According to r²SCAN, genthelvite (Be3O12SSi3Zn4) (at 600 kelvin) has a heat-carrier mean free path (median) of 110 nm, a thermal-conductivity-weighted median phonon group velocity of 3.5 km/s and a median relaxation time τ of the heat carriers of 22 ps.

At the r2SCAN+rVV10 level, calcium magnesium bismuth arsenide (CaMg2BiAs) (P3m1, No. 156) (at 600 kelvin) shows a heat-carrier mean free path (median) of 22 nm, a thermal-conductivity-weighted median phonon group velocity of 2.1 km/s and a median relaxation time τ of the heat carriers of 11 ps.

At the r²SCAN level, Mg2O4Si (Cmc2_1, No. 36) (at 600 kelvin) shows a heat-carrier mean free path (median) of 5.6 nm, a thermal-conductivity-weighted median phonon group velocity of 5.1 km/s and a median relaxation time τ of the heat carriers of 1.0 ps.

At the r2SCAN+U level, zinc iron rhodium oxide (Zn2Fe3RhO8) (R-3m, No. 166) (at 600 kelvin) shows a heat-carrier mean free path (median) of 73 nm, a thermal-conductivity-weighted median phonon group velocity of 3.3 km/s and a median relaxation time τ of the heat carriers of 16 ps.

At the r²SCAN level, barium platinum zirconium oxide (Ba3Pt2ZrO9) (P6_3/mmc, No. 194) (at 300 kelvin) shows a heat-carrier mean free path (median) of 20 nm, a thermal-conductivity-weighted median phonon group velocity of 2.6 km/s and a median relaxation time τ of the heat carriers of 6.8 ps.

According to r²SCAN, scheelite CaCrO4 (at 600 kelvin) has a heat-carrier mean free path (median) of 3.4 nm, a thermal-conductivity-weighted median phonon group velocity of 2.9 km/s and a median relaxation time τ of the heat carriers of 1.2 ps.

At the r²SCAN level, lanthanum chromium sulfide (LaCrS3) (Pnma, No. 62) (at 600 kelvin) shows a heat-carrier mean free path (median) of 16 nm, a thermal-conductivity-weighted median phonon group velocity of 2.8 km/s and a median relaxation time τ of the heat carriers of 4.9 ps.

According to r²SCAN, calcium magnesium nitride (Ca2MgN2) (P2_1/c, No. 14) (at 300 kelvin) has a heat-carrier mean free path (median) of 57 nm, a thermal-conductivity-weighted median phonon group velocity of 4.3 km/s and a median relaxation time τ of the heat carriers of 12 ps.